Computed values

| compound | space group | case | method | upper-to-lower edge frequency ratio of the lowest phonon band gap (r2SCAN, 1 if no gap) | DFT-r2SCAN zero point energy [meV/atom] | harmonic vibrational entropy at 298 K from r2SCAN [J/(mol K)] | lutetium phonon band centre ωav (r2SCAN) [cm-1] | mean force constant of Lu (r2SCAN) [N/m] | square root of the one-axis MSD of lutetium atoms at 0 K calculated with the r²SCAN functional [Å] |
|---|---|---|---|---|---|---|---|---|---|
| Ge2 Lu1 Rh2 | I4/mmm | element: Lu | r2SCAN, harmonic | 1.1 | 30.4 | 175.0 | 75 | 62 | 0.0367 |